First-principles data

Crystal, Symmetry, Method, Result
LiZnBO3, C2/c, r2SCAN, conduction-band effective mass 0.53 m₀
Na2Mn5F12, P1, r2SCAN, average volume per atom 13.7 Å^3/atom